Computed values

compound; symmetry; functional; theoretical lowest direct bandgap [eV]
Li₄ZnF₇; No. 8; HSE06; 0.23